{"compound": "LiVPtHg", "space_group": "F-43m, No. 216", "method": "HSE06 hybrid DFT", "calculated minimum direct band gap [eV]": 0.824, "Voigt–Reuss–Hill shear modulus [GPa]": 33.69, "modulus of elasticity (Hill average) [GPa]": 93.90, "elastic constant C11 [GPa]": 169.2, "elastic constant C12 [GPa]": 136.0, "elastic constant C44 [GPa]": 53.90}
{"compound": "BaSiP₂O₈", "space_group": "C2/m, No. 12", "system": "ε_biax = -0.8% in the (001) plane", "method": "GGA-PBEsol", "calculated minimum direct band gap [eV]": 5.603}
{"compound": "BiSbV₂O₈", "space_group": "P2, No. 3", "system": "ε_biax = +4.5% in the (100) plane", "method": "HSE06 hybrid DFT", "calculated minimum direct band gap [eV]": 3.633}
{"compound": "ZrRhCuSn", "space_group": "F-43m", "method": "HSE06 hybrid DFT", "remark": "doubtful", "calculated minimum direct band gap [eV]": 1.517}
{"compound": "CaBiSe₃", "space_group": "C2/m, No. 12", "system": "with the lattice vectors of BaBiSe₃", "method": "GGA-PBEsol", "calculated minimum direct band gap [eV]": 1.089}